Calculated properties

According to r2SCAN, MgZn2S3 (magnesium zinc sulfide) (Cmc21) has an rms atomic displacement of magnesium per Cartesian direction at 298 K of 0.108 Å, an rms atomic displacement of zinc per Cartesian direction at 298 K of 0.106 Å and an rms atomic displacement of sulfur per Cartesian direction at 298 K of 0.096 Å. According to r2SCAN, beta-VO(PO4) has an rms atomic displacement of vanadium per Cartesian direction at 298 K of 0.081 Å, an rms atomic displacement of phosphorus per Cartesian direction at 298 K of 0.076 Å and an rms atomic displacement of oxygen per Cartesian direction at 298 K of 0.103 Å.